Formula & Symmetry & Functional & Minimum vertical separation between the two lowest conduction bands near the CBM (HSE06, up to 5 eV) [eV] \\
\hline
Sr$_2$SnO$_4$ & P4$_2$/ncm & HSE06 & 0.65 \\